Calculated properties

DFT (PBE) run on chalcopyrite AgAlSe2 [I-42d] finished: volume of the conventional unit cell = 404.2 Å³, number of atoms in the cell = 16
r2SCAN meta-GGA run on Mg1 N6 Sc2 Ta3 [C2/m, #12] finished: unit-cell volume = 256.6 Å³, number of atoms in the cell = 24
r2SCAN meta-GGA run on Rb2Li4Ac2Bi3Sb [Cm] finished: unit cell volume (24 atoms) = 802.1 Å³
r2SCAN meta-GGA run on Cs1 F1 Ge1 O3 Pb1 [P-6m2, #187] finished: unit cell volume (7 atoms) = 148.1 Å³
r2SCAN+rVV10 run on CaZnOS [P63mc] finished: unit cell volume = 136.4 Å³, number of atoms in the cell = 8
rMS-RPBEl run on MoAu3 [P63/mmc] finished: cell volume V (Z = 2) = 134.2 Å³
optB86b-vdW run on Ge2 Si1 [P-3m1, #164] finished: conventional cell volume (Z = 2) = 132.7 Å³, volume per atom = 22.11 Å³
optB88-vdW run on simple cubic Bi finished: conventional cell volume = 36.67 Å³, number of atoms in the cell = 1
HSE06 hybrid DFT run on Nb1 Pd1 Ta2 [P4/mmm, #123] finished: unit cell volume (4 atoms) = 67.95 Å³
HSE06 hybrid DFT run on Ca3 Zn11 [Immm, #71] finished: volume of the conventional unit cell (28 atoms) = 531.0 Å³
r2SCAN meta-GGA run on Ga1 O2 Sr5 [Cmmm, #65] finished: volume of the conventional unit cell = 425.8 Å³, number of atoms in the cell = 16
DFT (PBEsol) run on ordered Mg0.25Hg0.25Zn0.5S [P3m1, #156] finished: cell volume (8 atoms) = 171.8 Å³, volume per atom = 21.47 Å³
r2SCAN+D3(BJ)-ATM run on Mg4 O8 Si1 Sn1 [I-4, #82] finished: cell volume V = 345.9 Å³, number of formula units Z = 2, volume per atom = 12.35 Å³
AM05 run on Ge1 Pb3 [P-4m2, #115] finished: conventional cell volume (4 atoms) = 146.1 Å³
r2SCAN meta-GGA run on Ba3 Bi2 S7 [I4/mmm, #139] finished: cell volume (Z = 2) = 703.1 Å³
r2SCAN meta-GGA run on Hf7 Zn1 [Fmm2, #42] finished: unit cell volume (Z = 4) = 681.9 Å³
DFT (PBEsol) run on Ru1 Ta1 [R-3m, #166] finished: unit cell volume (hexagonal axes) = 94.41 Å³, number of atoms in the cell = 6, volume per atom = 15.73 Å³
DFT (PBEsol) run on B4 U1 W1 [Cmmm, #65] finished: unit-cell volume (24 atoms) = 245.9 Å³
PET-MAD-S 1.6 (machine-learned potential) run on Na2MoO4 [Fd-3m] finished: volume of the conventional unit cell = 742.1 Å³, number of atoms in the cell = 56
r2SCAN+rVV10 run on Bi3 S6 Sb1 [P21/m, #11] finished: conventional cell volume (Z = 2) = 498.6 Å³
PET-OMAD-S (machine-learned potential) run on SnGeSSe [R3m] finished: unit-cell volume (hexagonal axes) = 273.8 Å³, number of formula units Z = 3
r2SCAN meta-GGA run on YZnAl2 [Cmcm] finished: conventional cell volume = 618.2 Å³, number of atoms in the cell = 32
r2SCAN+rVV10 run on Rb6Au2I3Br [C2/m] finished: cell volume (24 atoms) = 1064 Å³, volume per atom = 44.35 Å³
HSE06 hybrid DFT run on Sr2Lu6O11 [Cmcm] finished: unit cell volume = 1059 Å³, number of formula units Z = 4, volume per atom = 13.93 Å³
r2SCAN meta-GGA run on antifluorite Li2S [Fm-3m] finished: conventional cell volume = 183.6 Å³, number of formula units Z = 4, volume per atom = 15.30 Å³
r2SCAN+rVV10 run on Ge5 Te3 [P-3m1, #164] finished: unit cell volume (Z = 2) = 426.7 Å³
r2SCAN meta-GGA run on K1 Ni1 S3 Sn1 [P21/m, #11] finished: unit cell volume = 283.1 Å³, number of formula units Z = 2
WC run on Cu2AuIn2 [P3m1] finished: unit cell volume (Z = 1) = 87.45 Å³, volume per atom = 17.49 Å³
MACE-MPA-0 (machine-learned potential) run on As2 K1 Na5 [Immm, #71] finished: unit cell volume = 503.6 Å³, number of formula units Z = 2, volume per atom = 31.47 Å³
HSE06 hybrid DFT run on Ru6 Ta2 Ti3 W1 [Immm, #71] finished: volume of the unit cell (Z = 2) = 356.1 Å³, volume per atom = 14.84 Å³
PET-OMat-S (machine-learned potential) run on Re2 V1 [I4/mmm, #139] finished: conventional cell volume = 86.35 Å³, number of formula units Z = 2
rigid-ion Morse (force field) run on Ca2 Mg1 O3 [P-3m1, #164] finished: cell volume V (6 atoms) = 73.41 Å³, volume per atom = 12.24 Å³